We ran DFT (r2SCAN) on SrCeCuSeS2 (Cmcm) and found that its n-type DOS effective mass is 1.1 m0, its Nc at 300 K is 2.9e+19 cm⁻³, its splitting between the lowest CB and the next like-spin CB is 0.18 eV, its density-of-states mass md* for holes is 34 m0, its hole effective density of states (Nv) at 300 K is 4.9e+21 cm⁻³ and its VB1–VB2 splitting in the spin channel of the VBM is 0.00 eV.
We ran HSEsol on Co2AlSi (Fm-3m) (FM state) and found that its density of states N(E) averaged over approximately EF ± 0.4 eV is 0.192 states/eV per atom, its spin polarization ratio near the Fermi energy is 32.41 %, its G_VRH is 122.6 GPa, its E_VRH is 311.2 GPa, its elastic constant C11 is 368.1 GPa and its elastic constant C12 is 152.9 GPa.